Crystal  Symmetry  Theory  Result
Al2TeSSe  Cc  r2SCAN  conventional cell volume (20 atoms) 574.9 Å³
Cu2InBSe4  I-4  Hartree-Fock  conventional cell volume 376.0 Å³; number of atoms in the cell 16
ordered Zr0.5Hf0.5Si2  P2/c  PBEsol  conventional cell volume 191.7 Å³; number of atoms in the cell 12
HfSSe  P3m1  r2SCAN+D3(BJ)  conventional cell volume (12 atoms) 283.4 Å³
LaO  F-43m  PBEsol  conventional cell volume 175.5 Å³; number of atoms in the cell 8
Ta4CoSi  I422  PET-OMat-S (machine-learned potential)  conventional cell volume (12 atoms) 190.9 Å³; volume per atom 15.91 Å³
C5N4  R3c  PBEsol+D3(BJ)  conventional cell volume (hexagonal axes, 54 atoms) 724.2 Å³; volume per atom 13.41 Å³
NaNCO  R3m  LAK  conventional cell volume (hexagonal axes) 159.4 Å³; number of formula units Z 3; volume per atom 13.29 Å³
K2TeO4  I4/mmm  mBEEF  conventional cell volume 211.8 Å³; number of atoms in the cell 14; volume per atom 15.13 Å³
hexagonal CsCdBr3  -  HSE06+D3  conventional cell volume (10 atoms) 334.0 Å³
LaPtAsO6  P312  r2SCAN  conventional cell volume 116.7 Å³; number of atoms in the cell 9
FeSbOF6  Cc  r2SCAN+U  conventional cell volume (36 atoms) 541.1 Å³
Y2Th4SnSe12  C2/m  r2SCAN  conventional cell volume (38 atoms) 1262 Å³; volume per atom 33.22 Å³
Ga4GeAs2Te  I-42m  r2SCAN+rVV10  conventional cell volume 388.6 Å³; number of atoms in the cell 16
MoZn2  Cmcm  r2SCAN  conventional cell volume (12 atoms) 174.6 Å³
FeV2S4  C2/m  r2SCAN  conventional cell volume (Z = 2) 232.7 Å³; volume per atom 16.62 Å³
CaPb2  P6_3/mmc  PBEsol  conventional cell volume (Z = 2) 185.0 Å³
CuGeP2  I-42d  MS0  conventional cell volume 296.6 Å³; number of atoms in the cell 16; volume per atom 18.54 Å³
ZrCo3Ge2Si2  Pm  MACE-MPA-0 (machine-learned potential)  conventional cell volume (Z = 1) 111.3 Å³
Tl3PuS3  P2_1/m  r2SCAN+rVV10  conventional cell volume (Z = 2) 409.5 Å³
Ta6MoW4Rh  Imm2  SevenNet-l3i5 (machine-learned potential)  conventional cell volume (Z = 2) 406.0 Å³
MgZrNi2  Amm2  r2SCAN  conventional cell volume 126.7 Å³; number of formula units Z 2; volume per atom 15.83 Å³
Zn3BeTe4  Pmn2_1  r2SCAN+rVV10  conventional cell volume 425.6 Å³; number of formula units Z 2
Rb3CsAg2Bi2  Pm  PBEsol  conventional cell volume 314.1 Å³; number of formula units Z 1
NaMg4LaP4  P2/m  BLYP+D3  conventional cell volume 221.5 Å³; number of formula units Z 1; volume per atom 22.15 Å³
YFe2B2  I4/mmm  r2SCAN  conventional cell volume (10 atoms) 119.2 Å³
AuBS2  P3m1  PBE  conventional cell volume 65.62 Å³; number of atoms in the cell 4
IrSiS  P21/c  GAM  conventional cell volume 195.4 Å³; number of atoms in the cell 12; volume per atom 16.28 Å³
Sr2TaZrO6  R-3  OFR2  conventional cell volume (hexagonal axes) 402.7 Å³; number of formula units Z 3
LiGeF3  R3m  MS1  conventional cell volume (hexagonal axes, 15 atoms) 211.0 Å³
RbPt4P  P3m1  r2SCAN  conventional cell volume (6 atoms) 164.8 Å³
AlGaTeSe4  I-4  r2SCAN+D3(BJ)  conventional cell volume (14 atoms) 358.6 Å³